Calculated properties

crystal & symmetry & case & method & result \\
\hline
Pb2ZnSe2Te & I4/mmm & on the lattice of Pb2SnSe2Te & LDA & computed band gap 0.00 eV \\
B6Zr & Pm-3m & - & r2SCAN & magnetic moment 0.00 μB/atom \\